monoclinic As<sub>5</sub>GeLa<sub>6</sub> in C2/m, #12 by r2SCAN+rVV10 -> unscreened free-carrier plasma energy ħω_p 2.37 eV, smallest eigenvalue of the unscreened plasma frequency tensor 2.26 eV, lowest-energy plasmon 10.51 eV, solar absorptance of an opaque sample 65 %, daylight transmittance of a 10 nm film 50 %, hyperbolic bandwidth 0.00 eV